DFT results

r2SCAN+U gives Tm2CuS2O14Te2 in P-1 a TMF (4f moments excluded) of 6.4 K, a Weiss temperature neglecting the 4f magnetic moments of -6.4 K, a magnon bandwidth W of 3.3 meV, a maximum magnon velocity v_max of 2.6 km/s and a lowest magnon velocity of 0.08 km/s.